DFT results

[r2SCAN meta-GGA] Ga₂VTi [No. 123]: formation energy per atom = -0.41 eV atom⁻¹
[r2SCANh] InCd₇Mg₂₃CuO₃₂ [No. 1]: formation energy per atom = -2.38 eV atom⁻¹
[r2SCAN+rVV10] NiMnSe2 [P4/mmm]: formation energy per atom = -0.55 eV atom⁻¹
[r2SCAN-L] NiMo₂W [No. 166] (remark: doubtful: it includes the strain energy of another functional's geometry): formation energy per atom = 0.35 eV atom⁻¹
[r2SCAN meta-GGA] OsCs₂O₅ [No. 42], no spin: formation energy per atom = -1.50 eV atom⁻¹
[r2SCAN meta-GGA] HfMnSi [P-62m]: formation energy per atom = -0.72 eV atom⁻¹
[r2SCAN meta-GGA] Hf₃CN₂ [No. 164] (remark: doubtful: two programs disagree under PBEsol): formation energy per atom = -1.69 eV atom⁻¹
[MACE-MPA-0 (machine-learned potential)] RuScK₂O₆ [No. 38]: formation energy per atom = -1.81 eV atom⁻¹
[HSE06 hybrid DFT] Sr₃SiO [No. 176]: formation energy per atom = -1.31 eV atom⁻¹
[r2SCAN meta-GGA] AgCu2LaBi2 [P-3m1]: formation energy per atom = -0.28 eV atom⁻¹
[r2SCAN meta-GGA] Na6MgO4 [P63mc]: formation energy per atom = -1.64 eV atom⁻¹
[r2SCAN meta-GGA] W₅TaTi₂ [No. 12]: formation energy per atom = -0.03 eV atom⁻¹
[r2SCAN meta-GGA] Lu₄C₃ [No. 220]: formation energy per atom = -0.56 eV atom⁻¹
[r2SCAN meta-GGA] CuO [No. 131]: formation energy per atom = -0.76 eV atom⁻¹ [expt.: CuO (C2/c): formation enthalpy = -155 kJ/mol (298 K, rounded value given as exercise data)]
[r2SCAN meta-GGA] Ir₂RhNi₂ [No. 164]: formation energy per atom = 0.06 eV atom⁻¹
[HSE06 hybrid DFT] Ba2SnBi5 [I4mm]: formation energy per atom = -0.50 eV atom⁻¹